Calculated properties

Ga5IrSc3 in P-62m | DFT (r2SCAN) | unit cell volume (9 atoms) 156.2 Å³
InPdTm in P-62m | DFT (PBE) | unit cell volume (Z = 3) 193.8 Å³